{"formula": "Ba₅As₂O₂", "sg": "#46", "case": "holes", "xc": "r²SCAN with spin–orbit coupling", "(PF/τ)_max (300 K) [×10¹⁰ W/(m K² s)]": 11, "(PF/τ)_max (600 K) [×10¹⁰ W/(m K² s)]": 15, "(PF/τ)_max (900 K) [×10¹⁰ W/(m K² s)]": 17}
{"formula": "Fe6O7F5", "sg": "P1", "xc": "r²SCAN+U", "VB effective density of states at room temperature [cm^-3]": 2.7e+20, "splitting between the top valence band and the next same-spin band [eV]": 0.08, "E_VBM − E_VBM(opposite spin) [eV]": 0.10}
{"formula": "orthorhombic AlGaN₂ (100) [wurtzite (11-20)]/cubic LaAlO₃ (100)", "xc": "r²SCAN+rVV10", "work per unit area to separate the interface into two free surfaces [J/m2]": 3.11, "d_min (film–substrate) [Å]": 1.84, "interfacial dipole [eV]": 1.48}
{"formula": "CaAg₃Ga₂", "sg": "#191", "xc": "r2SCAN", "C11 [GPa]": 111, "C12 [GPa]": 51.9, "C13 [GPa]": 51.9, "C33 [GPa]": 133, "C44 [GPa]": 33.0}
{"formula": "CdZn₅S₄Se₂", "sg": "#156", "xc": "DD-PBE0", "theoretical minimum direct energy gap [eV]": 1.976}
{"formula": "Mg₃Ag₂Zn₂P₄", "sg": "#164", "xc": "r2SCAN", "E_f [eV atom⁻¹]": -0.29}
{"formula": "ordered Mg₀.₇₅Hg₀.₂₅S (100)", "sg": "#215", "case": "outermost layer Hg (out of MgHg), subsurface 2 S, from the bulk band edges", "xc": "HSE06", "E_vac − E_CBM [eV]": 3.89}
{"formula": "Na₂LiCoH₆ (112̄0)", "sg": "#164", "case": "10.0 Å thin film", "xc": "LDA", "E_vac − E_CBM [eV]": 2.99}
{"formula": "Pt3Cu5", "sg": "Cmmm", "xc": "r2SCAN", "V/N [Å3/atom]": 13.0}
{"formula": "PdNi₅", "sg": "#65", "xc": "EAM (force field)", "frequency of the lowest Γ-point optical mode (negative values denote imaginary frequencies) [cm⁻¹]": 147.3}
{"formula": "SrSc₄Si₅O₁₇", "sg": "#11", "case": "for T = 600 K", "xc": "r2SCAN", "lattice thermal conductivity (k_L) [W/m·K]": 2.5, "lattice thermal conductivity without isotope scattering [W/m·K]": 2.5, "lattice contribution to the thermal conductivity with 100 nm grains [W/m·K]": 2.2, "lattice contribution to the thermal diffusivity [mm²/s]": 0.81, "C_V [MJ/(m³ K)]": 3.07, "anharmonic phonon line width in % of frequency (heat-capacity-weighted average)": 3.9}
{"formula": "Au (111)/paratellurite-type TeO₂ (100)", "xc": "r²SCAN+rVV10", "film–substrate separation [Å]": 2.88}
{"formula": "Cs₂NaAlH₆", "sg": "#225", "xc": "r²SCAN+D3(BJ)", "V/N [Å3/atom]": 15.5}
{"formula": "LaLuSbTe", "sg": "R3m", "xc": "PBEsol", "frequency of the lowest Γ-point optical mode (negative values denote imaginary frequencies) [cm⁻¹]": 94.08, "ρ_ph(300 K) in the ab plane [μΩ cm]": 21.12, "phonon resistivity ρ_ph parallel to c at room temperature [μΩ cm]": 18.85, "λ": 0.247, "electronic mean free path at room temperature [nm]": 10.03}
{"formula": "YPt2Al", "sg": "R-3m", "xc": "PBEsol+SOC", "electronic DOS in a window of about ±0.2 eV centered on the Fermi energy [states/eV per atom]": 0.464, "⟨v_F⟩ [10⁵ m/s]": 5.753}
{"formula": "Ru₅AuAl₆", "sg": "#71", "xc": "r2SCAN", "ε″ (interband, 3 eV)": 11, "ε″ (interband, 5 eV)": 6.2}